compound & symmetry & method & electron self-trapping energy [eV] & depth of the self-trapped electron's level [eV] \\
\hline
TaSbO5 & Cc, No. 9 & r2SCAN meta-GGA & 0.08 & 1.11 \\